Crystal	Space group	Method	Result
AuV2Te6	C2/m, monoclinic	r2SCAN+rVV10	sizes of spin moments (with spin-orbit coupling, V) 1.88 μB
Fe4Ni3Pt	Pmma, orthorhombic	r2SCAN	sizes of spin moments (with spin-orbit coupling, Fe) 3.02 μB; sizes of spin moments (with spin-orbit coupling, Ni) 0.80 μB; sizes of spin moments (with spin-orbit coupling, Pt) 0.35 μB; net spin moment (with spin-orbit coupling) 14.13 μB per formula unit
Rb2VI5	Cm, monoclinic	r2SCAN+U+rVV10	sizes of spin moments (with spin-orbit coupling, V) 1.99 μB
VMnNiPt	Pmmm, orthorhombic	r2SCAN	sizes of spin moments (with spin-orbit coupling, V) 1.82 μB; sizes of spin moments (with spin-orbit coupling, Mn) 3.43 μB; sizes of spin moments (with spin-orbit coupling, Ni) 0.39 μB; net spin moment (with spin-orbit coupling) 1.82 μB per formula unit
TlMoBr5	P-1	r2SCAN+U+rVV10	sizes of spin moments (with spin-orbit coupling, Mo) 1.65 μB; net spin moment (with spin-orbit coupling) 2.00 μB per formula unit
NaWCl6	C2/c, monoclinic	r2SCAN+U+rVV10	sizes of spin moments (with spin-orbit coupling, W) 0.61 μB
NpI2F	R3m	r2SCAN+rVV10	sizes of spin moments (with spin-orbit coupling, Np) 3.40 μB
NaNp2S3	Immm, orthorhombic	r2SCAN	sizes of spin moments (with spin-orbit coupling, Np) 3.62 μB; net spin moment (with spin-orbit coupling) 8.45 μB per formula unit